Calculated properties

- Cu₃IrSc₄ (R3̄m): DFT-r2SCAN interband ε2 (0.5 eV) 75, interband ε2 (0.75 eV) 36, interband ε2 (1 eV) 16, interband ε2 (1.25 eV) 13, interband ε2 (1.5 eV) 9.5, interband ε2 (2 eV) 9.8